* cubic Cs$_{2}$AgYCl$_{6}$ (Fm$\bar{3}$m): PBEsol volume of the conventional unit cell (40 atoms) 1180 Å³
* trigonal FrRbNaSb (P$\bar{3}$m1): r2SCAN+rVV10 cell volume V (8 atoms) 350.6 Å³, volume per atom 43.83 Å³
* tetragonal Cu$_{2}$InAlTe$_{4}$ (I$\bar{4}$2m): Hartree-Fock cell volume 527.4 Å³, number of formula units Z 2, volume per atom 32.96 Å³
* CaMgSb (I4/mmm): MACE-MPA-0 (machine-learned potential) unit cell volume 330.8 Å³, number of atoms in the cell 12, volume per atom 27.57 Å³
* hexagonal CuCdSi$_{3}$As$_{5}$ (P6$_{3}$/mmc): r2SCAN+rVV10 unit cell volume 412.2 Å³, number of formula units Z 2
* tetragonal AlCo$_{6}$InN$_{2}$ (P4/mmm): PBEsol unit cell volume 104.3 Å³, number of formula units Z 1
* orthorhombic TlInPb$_{2}$I$_{6}$ (Amm2): PET-OMAD-S (machine-learned potential) unit cell volume (20 atoms) 786.9 Å³
* α-CsReO4 (I41/amd): optB86b-vdW unit cell volume 508.3 Å³, number of atoms in the cell 24
* trigonal Fe$_{3}$CoSi$_{2}$ (P$\bar{3}$m1): r²SCAN unit cell volume 63.42 Å³, number of atoms in the cell 6
* tetragonal Pt$_{2}$Pd$_{3}$ (I4/mmm): PBEsol conventional cell volume 147.0 Å³, number of atoms in the cell 10
* NaCl-type CuI: LDA unit cell volume 173.2 Å³, number of atoms in the cell 8
* tetragonal CuMg$_{2}$AlSe$_{4}$ (I$\bar{4}$2m): r²SCAN cell volume V 382.2 Å³, number of formula units Z 2, volume per atom 23.89 Å³